Computed values

With HSE06 + SOC, we obtain for the In0.5Al0.0625Ga0.4375As–InxAl1−xP (x = 0.5625) heterointerface grown on InP(001) a valence-band edge of In0.5Al0.0625Ga0.4375As above that of In0.5625Al0.4375P of 0.476 eV and a calculated E_g(In0.5Al0.0625Ga0.4375As) of 0.742 eV.
Calculations on the PbZrxSn1−xO3 (x = 0.25)–YInO3 heterointerface grown on PbZr0.25Sn0.75O3(001) with a dielectric-dependent hybrid + SOC yield a valence-band edge of PbZr0.25Sn0.75O3 above that of YInO3 of 0.493 eV, a calculated E_g(PbZr0.25Sn0.75O3) of 3.789 eV and a calculated E_g(YInO3) of 4.675 eV.